According to r2SCAN+rVV10, Th₃CaP₄ [Cmmm] has a unit cell volume (16 atoms) of 401.4 Å³.